First-principles data

compound	space group	system	method	result	experiment
Sr3P4	Fdd2	N on P's site, site 16b at 0.09 0.17 0.99	r²SCAN+rVV10 with HSE06 band edges	N_unpaired (q = +2) 0.00; N_unpaired (q = +1) 1; N_unpaired (q = 0) 0.00	-
Li3Mg2ReO6	C2/m	-	r2SCAN	effective mass of electrons along the ab-plane normal 5.8 m_0; electron effective mass along the b axis 6.7 m_0; effective electron mass in the a direction 19 m_0	-
potassium hydrogen disilicate	C2/m	-	r2SCAN	G 16.6 GPa; E 42.8 GPa; ν 0.29; calculated density 2.37 g cm⁻³; bulk modulus under hydrostatic loading 33.1 GPa; universal elastic anisotropy index 1.6	KSi2O4(OH) (phase not stated): density 2.417 g/cm³ (orthorhombic)
BiZnO₂F	P4mm	-	r²SCAN shifted to the HSE06 gap	optical absorption edge at 1 μm⁻¹ (direct transitions only) 3.90 eV; calculated absorption threshold measured from the band-gap energy 1.29 eV; optical absorption edge at 10 μm⁻¹ (direct transitions only) 4.96 eV; α at 589 nm (direct transitions only) 0.00 per μm; photovoltaic efficiency limit of a 0.5 μm film from direct optical transitions 0.1 %	-
Rb3Na2SiP3	P21/c	-	LAK	magnetization M 0.00 μB per atom	-
Cs₂AgPdO₄	Amm2	-	r²SCAN shifted to the HSE06 gap	optical absorption edge at 10 μm⁻¹ (direct transitions only) 1.73 eV	-
TlLaP₂Se₆	P2₁/c	-	HSE06	calculated E_g (direct) 2.69 eV; bandgap calculated with spin–orbit coupling (SOC) 2.55 eV; calculated lowest direct energy gap with spin–orbit effects 2.65 eV	-
MgRh₂Zn₈	C2/m	-	r2SCAN	principal component of the electric field gradient at the magnesium site -1.58 ×10²¹ V/m²; (V_xx − V_yy)/V_zz at the Mg site 0.58; unsigned quadrupole coupling constant (QCC) of Mg 7.59 MHz; highest-frequency Mg NQR line 2.15 MHz; principal component of the electric field gradient at the rhodium site -1.81 ×10²¹ V/m²; (V_xx − V_yy)/V_zz at the Rh site 0.83	-